DFT-r2SCAN run on PtPdNa2K2As4 (C2/m) finished: cell volume (Z = 2) = 490.9 Å³
SevenNet-0 (machine-learned potential) run on WNbO5 (Pmmm) finished: unit cell volume = 199.5 Å³, number of formula units Z = 2
HSEsol run on Zn7Cd8MgTe12Se4 (P1) finished: unit-cell volume = 945.0 Å³, number of atoms in the cell = 32
DFT-r2SCAN run on Sn4ZnAu3Sr2 (P-4m2) finished: cell volume (10 atoms) = 248.2 Å³, volume per atom = 24.82 Å³
DFT-r2SCAN run on Co6Hf3P5 (Pmmn) finished: conventional cell volume (Z = 2) = 354.2 Å³
DFT-HSE06 run on Zn2Si (Fm-3m) finished: cell volume (12 atoms) = 205.4 Å³
r²SCAN+U+rVV10 run on Mn5NiBr12 (C2/m) finished: unit-cell volume = 949.0 Å³, number of formula units Z = 2, volume per atom = 26.36 Å³
PBE+D3(BJ) run on TiSnS4 (P2/m) finished: unit cell volume = 123.0 Å³, number of atoms in the cell = 6
DFT-r2SCAN run on PdTa4 (Fmmm) finished: unit cell volume (Z = 4) = 346.5 Å³
PET-OMat-S (machine-learned potential) run on Li2VCo3O8 (R3m) finished: conventional cell volume (hexagonal axes) = 398.1 Å³, number of atoms in the cell = 42
r²SCAN+rVV10 run on Au2SnSe3 (Cc) finished: unit cell volume = 623.8 Å³, number of atoms in the cell = 24
PET-OMat-S (machine-learned potential) run on FePd (iron palladium) (P63/mmc) finished: unit cell volume = 55.45 Å³, number of formula units Z = 2